Calculated properties

tetragonal zinc(II) bromide (ZnBr2) (#142), oxygen substitutional on bromine (O_Br), Wyckoff position 16d at (0, 0.25, 0.0), chemical potential limit that minimizes the defect formation energy by r2SCAN+rVV10 with HSE06 band edges -> E_form (EF at midgap) 2.26 eV
monoclinic HfZrTaTiO8 (#3) by r2SCAN meta-GGA -> net magnetization 0.1 μB/atom
tetragonal Pd5Au4In (#123) by r2SCAN meta-GGA -> R(450 nm) 54 %, R(550 nm) 60 %, R(633 nm) 65 %, R(650 nm) 65 %
orthorhombic ScZr2Sn (#63), 119Sn Mössbauer resonance by r2SCAN meta-GGA -> δIS (Sn, rel. to CaSnO3 or SnO2) 1.72 mm/s, quadrupole splitting ΔEQ of Sn 0.37 mm/s, main component Vzz of the EFG tensor at Sn -4.47 ×10²¹ V/m², η of the EFG at Sn 0.17
orthorhombic HfTi2Ru (#71) by r2SCAN meta-GGA -> R(450 nm) 56 %, R(550 nm) 56 %, R(633 nm) 57 %, R(650 nm) 58 %
tetragonal LaRh2GaGe (#107) by r2SCAN meta-GGA -> bare intraband plasma frequency ħω_p 4.28 eV, unscreened plasma energy (minimum over polarisation directions) 3.34 eV, lowest plasmon energy 14.09 eV, percentage of solar radiation absorbed by an opaque slab 45 %, luminous transmittance T_lum for a 10 nm thin film 30 %, width of the hyperbolic frequency range 0.00 eV
Nb2S (C2/m) by derived from the RPA on formation and cohesion (on r2SCAN's orbitals) -> mass-specific heat of formation −ΔHf/m from the RPA 1.005 kJ/g
C8H5NO6 (C2/c) by r2SCAN+rVV10 -> occupation n_2p per C atom 2.5, C 2p-band center vs. VBM (occupied states) -4.42 eV, occupation n_1s per H atom 0.6, H 1s-band center vs. VBM (occupied states) -5.66 eV, occupation n_2p per O atom 4.5, O 2p-band center vs. VBM (occupied states) -3.34 eV
monoclinic CsYAs2S7 (#5) by r2SCAN+rVV10 -> energy separation between the two highest valence bands 0.08 eV
monoclinic V4WMo3O22 (#9) by r2SCAN meta-GGA -> density 4.35 g/cm³
ThCr2Si2-type BaRu2As2 by r2SCAN meta-GGA -> density 7.51 g/cm³, decomposition energy (negative if stable) -162 meV atom⁻¹, density of states at the Fermi level 0.34 per eV per atom
monoclinic Hf2TiSe4 (#12) by r2SCAN meta-GGA -> modulus of the Ti atomic spin moment with SO coupling 1.15 Bohr magnetons
orthorhombic Ag2FeSnSe4 (#31), (010) face, top layer 2 Se, then 2 Ag, from the bulk band edges by r2SCAN+rVV10 -> E_vac − E_CBM 4.8 eV
hexagonal La3CrIn3Ge2 (#189) by r2SCAN + spin-orbit coupling -> MAE per unit volume 0.18 MJ/m³, MCA energy 0.25 meV per magnetic atom
rhombohedral Ni3InSnS2 (#166) by r2SCAN meta-GGA -> S NQCC (absolute value) 4.25 MHz, highest ν_NQR(S) 2.13 MHz
Ru2Br3Cl3 (Pm) by r2SCAN+rVV10 -> nearest-neighbour Ru–Cl distance 2.35 Å, nearest-neighbour Ru–Br distance 2.48 Å